* MoW2VSe5Te3 in Pm: PBEsol+DMFT electronic heat capacity coefficient γ 10.69 mJ/(mol K²)
* RhSr3O5 in P4/mbm, No. 127: PET-OMat, harmonic, on a structure that the potential relaxed and DFT didn't ratio of the lowest phonon gap's upper edge to its lower (1 if there is no gap) by a learned potential 1.12, zero-point energy by a learned potential 48.0 meV per atom, vibrational entropy at 298 K by a learned potential 234.9 J/(mol K)
* BiIn2Sb in P-4m2, No. 115: DFT (r2SCAN) mean linear thermal expansion coefficient at 300 K 5.694 10⁻⁶/K, mean Grüneisen parameter at 300 K 0.617, heat capacity at constant pressure at 300 K 97.52 J/(mol K), entropy at 298.15 K 187.40 J/(mol K)
* EuBaSi in Pnma, No. 62: DFT (r2SCAN) energy above hull 0.0 meV/atom, cohesive energy 3.47 eV/atom, states at Fermi level 0.09 per eV per atom, unenhanced Sommerfeld coefficient 0.66 mJ/(mol K²), density 5.16 g/cm³
* fcc Ru: DFT-PBEsol mean linear thermal expansion coefficient at 300 K 7.484 10⁻⁶/K, mean Grüneisen parameter at 300 K 2.569, heat capacity at constant pressure at 300 K 24.66 J/(mol K), entropy at 298.15 K 31.07 J/(mol K); vs experiment: Ru (P63/mmc): linear thermal expansion coefficient 6.7 10⁻⁶/K (polycrystal, 273 to 373 K), standard entropy 29 J/(mol K) (298 K); Ru (hcp, P63/mmc): heat capacity 24.1 J/(mol K) (at 0 or 20 C, source inconsistent)
* Pd4Sr2P3 in I-4m2, No. 119: DFT (r2SCAN) energy above hull 0.0 meV/atom, cohesive energy 4.32 eV/atom, states at Fermi level 0.35 per eV per atom, unenhanced Sommerfeld coefficient 7.38 mJ/(mol K²), density 6.72 g/cm³
* HfZr4C5 in I4/mmm, element: C: r2SCAN, harmonic, at constant volume harmonic heat capacity at 298 K by r2SCAN 189 J/(mol K)
* GaAlP2 in P3m1: PET-OMAD-S (machine-learned potential) lowest optical phonon at the zone centre (negative if imaginary) 82.15 cm⁻¹, mean linear thermal expansion coefficient at 300 K 4.182 10⁻⁶/K, thermal expansion coefficient across the c axis at 300 K 5.402 10⁻⁶/K, thermal expansion coefficient along the c axis at 300 K 1.742 10⁻⁶/K, mean Grüneisen parameter at 300 K 0.573, heat capacity at constant pressure at 300 K 85.60 J/(mol K)